First-principles data

Q: What does GGA-PBEsol give for KRuSe2 [#160]?
A: The lowest zone-center optical phonon frequency (negative if imaginary) is 105.6 cm-1.

Q: What does LDA give for NaBC [#194]?
A: The lowest zone-center optical phonon frequency (negative if imaginary) is 162.2 cm-1.

Q: What does PET-OMat-S (machine-learned potential) give for RuIrNi3Al5 [P4mm]?
A: The lowest zone-center optical phonon frequency (negative if imaginary) is 78.62 cm-1.

Task: estimate the PET-OMat-S (machine-learned potential) result for HfTa2W3 [#164].
Answer: lowest zone-center optical phonon frequency (negative if imaginary) 98.16 cm-1

Q: What does GGA-PBEsol give for NaLuPo2 [#166] (uniaxially strained by +2.4% along [11-20], zero transverse strain)?
A: The lowest zone-center optical phonon frequency (negative if imaginary) is 66.69 cm-1.

Q: What does HSE give for Rb2TlRhF6 [#225]?
A: The lowest zone-center optical phonon frequency (negative if imaginary) is -72.46 cm-1.

Task: estimate the r2SCAN+D3(BJ) result for CuSeO3 [P-1] (at 8 GPa) (remark: not the ground state).
Answer: lowest zone-center optical phonon frequency (negative if imaginary) 96.70 cm-1

Q: What does LDA give for Li2O [P42/mnm]?
A: The lowest zone-center optical phonon frequency (negative if imaginary) is 141.4 cm-1.

Q: What does HSE03 give for RhNi2Al3 [P-3m1]?
A: The lowest zone-center optical phonon frequency (negative if imaginary) is 133.4 cm-1.

Task: estimate the GGA-PBEsol result for TiPtAl [#194].
Answer: lowest zone-center optical phonon frequency (negative if imaginary) 79.21 cm-1

Q: What does GGA-PBEsol give for La4SnPTe2 [#10]?
A: The lowest zone-center optical phonon frequency (negative if imaginary) is 61.84 cm-1.

Q: What does SevenNet-0 (machine-learned potential) give for MgIrZn2 [#123]?
A: The lowest zone-center optical phonon frequency (negative if imaginary) is 109.2 cm-1.

Q: What does GGA-PBEsol give for Fe2Mn3Ni [#12] (remark: not the ground state; doubtful)?
A: The lowest zone-center optical phonon frequency (negative if imaginary) is 173.2 cm-1.

Q: What does GGA-PBEsol give for CsNaPdH2 [#107] (under biaxial strain of -1.5% in the (001) plane)?
A: The lowest zone-center optical phonon frequency (negative if imaginary) is 21.85 cm-1.

Q: What does PET-OMAD-S (machine-learned potential) give for IrIn6 [#123] (under biaxial strain of -3% in the (001) plane)?
A: The lowest zone-center optical phonon frequency (negative if imaginary) is 24.21 cm-1.

Task: estimate the PET-OMat-S+D3(BJ) (machine-learned potential) result for SrCdAsI [#166] (biaxially strained by +2% in the (0001) plane, cell otherwise fixed).
Answer: lowest zone-center optical phonon frequency (negative if imaginary) 26.61 cm-1